Simulation summary

[r2SCAN] zirconium iron germanide (Zr3Fe4Ge2) (space group P-62m, no. 189): maximum sphere-projected spin moment = 2.73 μ_B
[r2SCAN+U] sodium barium neptunium oxide (Na2BaNp2O7) (space group I4/mmm, no. 139): maximum sphere-projected spin moment = 1.75 μ_B, energy difference E_non-AM − EAM between the most stable non-altermagnetic and altermagnetic orders = -0.4 meV per magnetic atom